formula; symmetry; functional; result; expt.
tetragonal Cu2InBS4; I-4, no. 82; r²SCAN; "elastic constant (C11) 125 GPa; elastic constant (C12) 69.1 GPa; elastic constant (C13) 77.4 GPa; elastic constant (C33) 133 GPa; elastic constant (C44) 50.8 GPa; elastic constant (C66) 48.9 GPa"; -
SrLa2GeN4; Cmcm; r²SCAN; "elastic constant (C11) 178 GPa; elastic constant (C12) 59.7 GPa; elastic constant (C13) 63.0 GPa; elastic constant (C22) 176 GPa; elastic constant (C23) 75.1 GPa; elastic constant (C33) 233 GPa"; -
LaAgAu; Pmma; r²SCAN; "elastic constant (C11) 117 GPa; elastic constant (C12) 48.5 GPa; elastic constant (C13) 92.6 GPa; elastic constant (C22) 69.3 GPa; elastic constant (C23) 44.4 GPa; elastic constant (C33) 116 GPa"; -
Ga(SO4)F; P-1; r²SCAN; "elastic constant (C45) -15.3 GPa; elastic constant (C46) -11.3 GPa; elastic constant (C56) 8.6 GPa"; -
Sc4P3Se; Cmmm; r²SCAN; "elastic constant (C44) 58.1 GPa; elastic constant (C55) 94.3 GPa; elastic constant (C66) 58.2 GPa"; -
triclinic NiV2O4(SeO3)2; P-1, no. 2; r2SCAN+U; "elastic constant (C44) 52.3 GPa; elastic constant (C55) 56.2 GPa; elastic constant (C66) 43.3 GPa; elastic constant (C14) -10.4 GPa; elastic constant (C15) 11.7 GPa; elastic constant (C16) 2.6 GPa"; -
Ce2Mo2C3; C2/m; r²SCAN; "elastic constant (C11) 285 GPa; elastic constant (C12) 117 GPa; elastic constant (C13) 122 GPa; elastic constant (C22) 225 GPa; elastic constant (C23) 55.1 GPa; elastic constant (C33) 252 GPa"; -
monoclinic C2H6O6P2Pu; P2_1/c, no. 14; r2SCAN+rVV10; "elastic constant (C44) 19.4 GPa; elastic constant (C55) 7.9 GPa; elastic constant (C66) 6.2 GPa; elastic constant (C15) 1.4 GPa; elastic constant (C25) -4.8 GPa; elastic constant (C35) 0.8 GPa"; -
C10H8I3N2Sb; P-1; r2SCAN+rVV10; "elastic constant (C24) -4.1 GPa; elastic constant (C25) 0.5 GPa; elastic constant (C26) 30.0 GPa; elastic constant (C34) -0.9 GPa; elastic constant (C35) -0.7 GPa; elastic constant (C36) -3.7 GPa"; -
Nb3V; Fm-3m; r²SCAN; "elastic constant (C11) 248 GPa; elastic constant (C12) 112 GPa; elastic constant (C44) 27.9 GPa"; -
triclinic Fe2Mo3O12; P-1, no. 2; r2SCAN+U; "elastic constant (C11) 121 GPa; elastic constant (C12) 19.8 GPa; elastic constant (C13) 51.5 GPa; elastic constant (C22) 68.7 GPa; elastic constant (C23) 46.8 GPa; elastic constant (C33) 111 GPa"; -
orthorhombic WMn2B4; Immm, no. 71; r²SCAN; "elastic constant (C44) 200 GPa; elastic constant (C55) 214 GPa; elastic constant (C66) 228 GPa"; -
cubic BaTiO3; Pm-3m, no. 221; r²SCAN; "elastic constant (C11) 315 GPa; elastic constant (C12) 114 GPa; elastic constant (C44) 133 GPa"; C11 214 GPa (cubic), C12 140 GPa (cubic), C44 108 GPa (cubic, single crystal, paraelectric phase)
monoclinic CaLaMgTaO6; Pc, no. 7; r²SCAN; elastic constant (C46) 2.7 GPa; -
tetragonal Zr4CoPd; P4/mcc, no. 124; r²SCAN; "elastic constant (C11) 171 GPa; elastic constant (C12) 138 GPa; elastic constant (C13) 83.3 GPa; elastic constant (C33) 182 GPa; elastic constant (C44) 21.0 GPa; elastic constant (C66) 8.1 GPa"; -
tetragonal CaPdIn3; I4mm, no. 107; r²SCAN; "elastic constant (C11) 73.4 GPa; elastic constant (C12) 44.4 GPa; elastic constant (C13) 56.5 GPa; elastic constant (C33) 87.6 GPa; elastic constant (C44) 18.8 GPa; elastic constant (C66) 26.9 GPa"; -
C7H5AlCl2O2; P-1; r2SCAN+rVV10; "elastic constant (C45) -1.5 GPa; elastic constant (C46) -0.3 GPa; elastic constant (C56) 0.8 GPa"; -
tetragonal ordered Sc2PSe0.5S0.5; I-4m2, no. 119; r²SCAN; "elastic constant (C11) 234 GPa; elastic constant (C12) 35.7 GPa; elastic constant (C13) 34.8 GPa; elastic constant (C33) 206 GPa; elastic constant (C44) 53.5 GPa; elastic constant (C66) 56.4 GPa"; -
orthorhombic Y2PtB10; Pbam, no. 55; r²SCAN; "elastic constant (C44) 73.5 GPa; elastic constant (C55) 77.5 GPa; elastic constant (C66) 203 GPa"; -
monoclinic Mg2InBi; P2_1/m, no. 11; r2SCAN+rVV10; "elastic constant (C44) 15.8 GPa; elastic constant (C55) 13.3 GPa; elastic constant (C66) 17.1 GPa; elastic constant (C15) 2.3 GPa; elastic constant (C25) -0.1 GPa; elastic constant (C35) -4.3 GPa"; -
monoclinic Ca2Pd2Sb; C2/c, no. 15; r²SCAN; "elastic constant (C44) 29.8 GPa; elastic constant (C55) 30.4 GPa; elastic constant (C66) 32.9 GPa; elastic constant (C15) -10.8 GPa; elastic constant (C25) 3.2 GPa; elastic constant (C35) -8.0 GPa"; -
tetragonal ScZrAg4; P4/mmm, no. 123; r²SCAN; "elastic constant (C11) 128 GPa; elastic constant (C12) 114 GPa; elastic constant (C13) 81.8 GPa; elastic constant (C33) 179 GPa; elastic constant (C44) 55.3 GPa; elastic constant (C66) 90.1 GPa"; -
monoclinic C12H10N2S2; P2_1, no. 4; r2SCAN+rVV10; elastic constant (C46) -1.2 GPa; -
La2IrGe; P21/m; r²SCAN; elastic constant (C46) -4.9 GPa; -